Simulation summary

When electrons in Cd4SeS3 (Pmn21) is calculated with r²SCAN + SOC, the (S²σ/τ)_max at T = 300 K is 1.5 ×10¹⁰ W/(m K² s), the (S²σ/τ)_max at T = 600 K is 4.2 ×10¹⁰ W/(m K² s) and the (S²σ/τ)_max at T = 900 K is 7.5 ×10¹⁰ W/(m K² s).
When holes in LiInSiO4 (Pnma) is calculated with HSE06 + SOC, the (S²σ/τ)_max at T = 300 K is 22 ×10¹⁰ W/(m K² s), the (S²σ/τ)_max at T = 600 K is 30 ×10¹⁰ W/(m K² s) and the (S²σ/τ)_max at T = 900 K is 31 ×10¹⁰ W/(m K² s).
We ran r²SCAN + SOC on holes in Cu2AuSbS4 (No. 121) (remark: The undoped crystal's own electrons and holes change the coefficient by 10 μV/K or more up to 10²⁰ per cm³ at 300 K, up to 10²⁰ at 600 K and up to 10²¹ at 900 K, and the second set's often at heavier doping and lower temperature too. Those values hang on the overlap, and on giving electrons and holes the same relaxation time. r2SCAN can close a real gap. HSE06 gives these bands a gap of 0.34 eV) and found that its (PF/τ)_max (300 K, abs(S) ≥ 100 μV/K) is 12 ×10¹⁰ W/(m K² s).
We ran r²SCAN + SOC on holes in SrCaGa4O8 (No. 44) and found that its (S²σ/τ)_max at T = 300 K is 8.6 ×10¹⁰ W/(m K² s), its (S²σ/τ)_max at T = 600 K is 9.8 ×10¹⁰ W/(m K² s) and its (S²σ/τ)_max at T = 900 K is 10 ×10¹⁰ W/(m K² s).